First-principles data

We ran HSE06 on CuNaSe (Cmcm, No. 63) (under an applied pressure of 2 GPa) and found that its calculated lowest direct bandgap is 3.105 eV.
When ZrH2Cl6 (C2/c, No. 15) is calculated with r²SCAN+rVV10, the nearest-neighbour bond length d(H–Cl) is 1.30 Å and the nearest-neighbour bond length d(Zr–Cl) is 2.33 Å.
We ran r²SCAN+rVV10 on In18Se82 glass (remark: a learned potential made the glass) and found that its volumetric mass density is 4.790 g/cm³, its modulus of elasticity in tension is 19.403 GPa, its mean coordination number is 2.743, its average bond length d_avg is 2.555 Å and its energy of formation is -0.184 eV atom⁻¹.
When AgTh3C (Cmcm, No. 63) is calculated with r2SCAN, the Th 6d orbital occupancy per atom is 2.8, the normalized first moment of the occupied Th 6d projected density of states about EF is -1.81 eV, the Th 5f orbital occupancy per atom is 0.4, the normalized first moment of the occupied Th 5f projected density of states about EF is -1.53 eV, the Ag 4d orbital occupancy per atom is 9.6 and the normalized first moment of the occupied Ag 4d projected density of states about EF is -5.32 eV.